Compound & Symmetry & Method & Result \\
\hline
Mg6RhIr2 & P-3m1 & DFT (r2SCAN) & density of states at the Fermi energy 0.31 per eV per atom \\
MnIr2Zn & Fm-3m & DFT (r2SCAN) & d_NN(Ir–Zn) 2.60 Å; d_NN(Mn–Ir) 2.60 Å \\
YRb2CsCl6 & P21/c & r2SCAN+rVV10 & d_NN(Y–Cl) 2.63 Å; d_NN(Rb–Cl) 3.21 Å; d_NN(Cs–Cl) 3.32 Å \\
SrSeF6 & R-3m & DFT (r2SCAN) & m_h* (ab plane) 2.3 m_e; c-axis hole effective mass 0.94 m_e \\
CeK2Cs3F9 & P-3m1 & r2SCAN shifted to the HSE06 gap & threshold energy for direct absorption of 1 per micrometer 4.29 eV; calculated energy difference ΔE (absorption onset minus band gap) 0.68 eV; threshold energy for direct absorption of 10 per micrometer 6.11 eV; direct-transition absorption coefficient α(589 nm) 0.00 per μm; η_max of an ideal 0.5 μm thick solar cell (direct transitions only) 0.2 % \\
C6H14N2O9 & C2/c & r2SCAN+rVV10 & valence-band separation E_v1 − E_v2 0.00 eV \\
In2Ag2Sr & C2/m & DFT (r2SCAN) & reflectance at 450 nm 59 %; reflectance at 550 nm 66 %; reflectance at 633 nm 73 %; reflectance at 650 nm 74 % \\
InAg2Sc3 & P4/mmm & DFT (r2SCAN) & reflectance at 450 nm 40 %; reflectance at 550 nm 45 %; reflectance at 633 nm 50 %; reflectance at 650 nm 51 % \\